We ran r2SCAN meta-GGA on ZrFe (Pm-3m) and found that its DOS at EF is 0.45 per eV per atom.
When C10H13NO3 (P-1) is calculated with r²SCAN+rVV10, the energy above hull (E_hull) is 186 meV/atom, the cohesive energy (E_coh) is 4.75 eV/atom and the density ρ is 1.45 g/cm^3.
When PdRuF6 (R-3) (+1% (0001) biaxial strain) is calculated with SevenNet-0 (machine-learned potential), the total energy per atom referenced to zero strain is 0.108 meV/atom and the half-trace of the in-plane stress tensor (compression negative) is 0.124 GPa.
We ran r2SCAN meta-GGA on CoRuIr (Imm2) and found that its ħω_p is 6.86 eV, its Fermi-surface rms average of vF is 4.77 ×10⁵ m/s, its ρ·λ is 5.35 ×10⁻¹⁶ Ω m², its minimum plasma energy ħω_p is 6.52 eV, its highest plasma frequency ωp in any direction is 7.33 eV and its resistivity scaling figure of merit ρλ for the best axis is 4.63 ×10⁻¹⁶ Ω m².
When V2AlC in contact with CdTe (001) is calculated with r²SCAN with HSE06 band edges (remark: this method failed its lab check), the φBn is 0.83 eV and the φBp is 0.42 eV.
When InHfS2 (R3m) is calculated with r2SCAN meta-GGA, the reflectance at a wavelength of 450 nm is 38 %, the reflectance at a wavelength of 550 nm is 14 %, the reflectance at a wavelength of 633 nm is 45 % and the reflectance at a wavelength of 650 nm is 49 %.
We ran r2SCAN meta-GGA on ScTi2NiIr2Al3 (Amm2) and found that its 3d orbital population per Sc atom (occupied states) is 1.9, its barycentre of the filled part of the Sc 3d band referenced to the Fermi energy is -2.33 eV, its 3d orbital population per Ti atom (occupied states) is 2.8, its barycentre of the filled part of the Ti 3d band referenced to the Fermi energy is -2.18 eV, its 3d orbital population per Ni atom (occupied states) is 8.9 and its barycentre of the filled part of the Ni 3d band referenced to the Fermi energy is -2.26 eV.
We ran HSE06 hybrid DFT on Nd replacing Zr in Hf3ZrO8 (P1) (remark: further charges may be stable; 4f levels left out) and found that its (+1/−1) thermodynamic transition level above the valence band edge is 0.63 eV and its (+1/−1) thermodynamic transition level below the conduction band edge is 5.15 eV.
When Zr73Ta20Fe7 metallic glass is calculated with r2SCAN meta-GGA (remark: a learned potential made the glass; some cells are partly ordered), the density ρ is 8.28 g/cm^3.
When diffusion of interstitial Ni in anatase titanium dioxide (2+ charge state, unpaired electrons: 2) is calculated with CCSD(T) embedded in RPA+ (remark: this method missed its lab check), the barrier to long-range migration in 3D is 0.70 eV.
We ran r2SCAN meta-GGA on Sc3AsS2 (Immm) and found that its second-order elastic constant C11 is 177 GPa, its second-order elastic constant C12 is 34.7 GPa, its second-order elastic constant C13 is 85.4 GPa, its second-order elastic constant C22 is 236 GPa, its second-order elastic constant C23 is 34.2 GPa and its second-order elastic constant C33 is 176 GPa.
We ran HSE06 hybrid DFT on PHF2 (P212121) and found that its calculated direct band gap is 4.34 eV and its calculated band gap with SOC is 4.31 eV.
When MnRhPdZn (F-43m) is calculated with r2SCAN meta-GGA, the ε″ (interband, 3 eV) is 13 and the ε″ (interband, 5 eV) is 7.0.
When SrCu2OSe (Cmcm) is calculated with r2SCAN meta-GGA, the DOS at EF is 0.004 per eV per atom.
When La8CoNi2 (C2/m) is calculated with r2SCAN meta-GGA, the second-order elastic constant C44 is 12.8 GPa, the second-order elastic constant C55 is 15.8 GPa, the second-order elastic constant C66 is 10.6 GPa, the second-order elastic constant C15 is -4.9 GPa, the second-order elastic constant C25 is -3.1 GPa and the second-order elastic constant C35 is 2.5 GPa.
When BaMg2O3 (Immm) is calculated with DFT (PBEsol), the frequency of the lowest Γ-point optical mode (negative values denote imaginary frequencies) is 106.6 1/cm, the average lattice thermal conductivity at room temperature is 9.142 W/(m K) and the Tr(κL)/3 at room temperature with zero isotopic mass variance is 9.316 W/(m K).
When Sr3EuSn12O16 (P-6) is calculated with r²SCANh (remark: the magnetic order is undecided), the net magnetization is 0.22 μB per atom.
When SrCoN3 (C2/m) (T = 300 K) is calculated with r2SCAN meta-GGA, the Λ_median of heat-carrying phonons is 16 nm.
We ran N12 on VGeBi (I4mm) and found that its frequency of the lowest Γ-point optical mode (negative values denote imaginary frequencies) is 79.52 1/cm.
When C6O3N6 (P21) is calculated with r²SCAN+rVV10 shifted to the HSE06 gap, the RI at 589 nm (along b) is 1.70, the index of refraction at 589 nm for light polarized 19° from the c-axis is 1.81 and the refractive index for 589 nm light polarised at an angle of 37° to the a-axis is 2.17.
We ran r2SCAN meta-GGA on cesium trivanadate (CsV3O8) (P21/m) (T = 600 K) and found that its κL is 1.1 W/(m K), its isotopically pure κph is 1.1 W/(m K), its κph with boundary scattering for 100 nm grains is 1.1 W/(m K), its lattice component of thermal diffusivity is 0.45 mm²/s, its ρc_v is 2.54 MJ/(m³ K) and its heat-capacity-weighted anharmonic linewidth (% of frequency) is 5.9.
When thallium hexafluoroantimonate (TlSbF6) (R-3m) (R-3m symmetry prior to optimization) is calculated with HSE06 hybrid DFT, the unit cell dimension a is 7.893 Å, the cell parameter along the c axis is 8.042 Å, the density ρ is 5.053 g/cm^3, the avg. NN distance rNN is 2.040 Å and the smallest separation between any thallium atom and another atom is 3.031 Å.
We ran r²SCAN+U+rVV10 on Ni5(TeO3)4Br2 (C2/c) and found that its E_f is -1.14 eV/atom.
When RbBeH3 (P21/c) is calculated with r2SCAN meta-GGA, the 4p orbital population per Rb atom (occupied states) is 6.0, the rubidium 4p band centre (filled states only, valence band top at zero) is -9.55 eV, the 1s orbital population per H atom (occupied states) is 1.2 and the hydrogen 1s band centre (filled states only, valence band top at zero) is -1.61 eV.
When BaLaAgSe2S (Cmcm) (at 300 K) is calculated with r²SCAN+rVV10, the κL is 2.0 W/(m K), the isotopically pure κph is 2.0 W/(m K), the κph with boundary scattering for 100 nm grains is 1.4 W/(m K), the lattice component of thermal diffusivity is 1.4 mm²/s, the ρc_v is 1.46 MJ/(m³ K) and the heat-capacity-weighted anharmonic linewidth (% of frequency) is 2.0.
When SbOF3 (P212121) is calculated with r2SCAN meta-GGA, the energy above hull (E_hull) is 4 meV/atom, the cohesive energy (E_coh) is 3.73 eV/atom, the density ρ is 4.90 g/cm^3 and the formation enthalpy with spin-orbit coupling is -2.118 eV/atom.
When holes trapped by the film itself in amorphous Zr2Al2O7 (mean over sites) is calculated with HSE06 hybrid DFT (remark: this method failed its lab check; a learned potential made the glass), the (+2/+1) thermodynamic transition level above the valence band edge is 1.41 eV, the (+2/+1) thermodynamic transition level below the conduction band edge is 3.86 eV, the (+1/0) thermodynamic transition level above the valence band edge is 0.92 eV, the (+1/0) thermodynamic transition level below the conduction band edge is 4.35 eV, the (+2/0) thermodynamic transition level above the valence band edge is 1.17 eV and the (+2/0) thermodynamic transition level below the conduction band edge is 4.11 eV.
We ran r²SCAN+U+rVV10 on Rb3Fe2Cl9 (P-3m1) and found that its band gap pressure coefficient is -9.2 meV/GPa, its calculated slope of Eg versus the natural logarithm of volume is 0.23 eV, its calculated volume deformation potential of the minimum direct band gap is 0.60 eV, its logarithmic volume derivative of the magnetic moment is 0.05 and its K is 24.8 GPa.
We ran r2SCAN meta-GGA on TlLaSe2 (R-3m) and found that its κ_lat along the a axis at room temperature from the phonon Boltzmann equation in r2SCAN is 1.26 W/(m K), its lattice contribution to the thermal conductivity along b at room temperature (Boltzmann transport, r2SCAN meta-GGA) is 1.26 W/(m K), its phonon thermal conductivity along the c axis at room temperature from r2SCAN Boltzmann transport calculations is 0.78 W/(m K), its cutoff MFP giving half of the total lattice thermal conductivity at room temperature by the BTE with the r2SCAN meta-GGA is 4.7 nm, its r2SCAN-BTE orientationally averaged lattice thermal conductivity at room temperature in the isotopically pure limit is 1.11 W/(m K) and its Γ_4ph/Γ_total of heat-carrying phonons at room temperature (r2SCAN, BTE) is 22.7 %.
When a randomly mixed alloy of Bi2Fe2.5Al1.5O9 (Pbam) is calculated with r²SCAN+U, the mixing enthalpy is 11.5 meV/atom, the regular-solution coefficient of the mixing energy is 0.184 eV per shared site, the total spin moment per atom is 0.00 μB per atom, the density ρ is 6.33 g/cm^3 and the (V − V_Vegard)/V_Vegard is -0.2 %.
We ran HSE06 + SOC on the Si0.25Ge0.75/Si0.78125Ge0.125Sn0.09375 heterojunction grown on Ge(001) and found that its conduction-band edge of Si0.78125Ge0.125Sn0.09375 above that of Si0.25Ge0.75 is -0.378 eV, its valence-band edge of Si0.25Ge0.75 above that of Si0.78125Ge0.125Sn0.09375 is 0.213 eV, its calculated bandgap of Si0.25Ge0.75 is 0.788 eV and its calculated bandgap of Si0.78125Ge0.125Sn0.09375 is 0.623 eV.
We ran r2SCAN meta-GGA on Mg6PtAg5 (Cmmm) and found that its shortest Mg–Pt bond length is 2.75 Å and its shortest Mg–Ag bond length is 2.79 Å.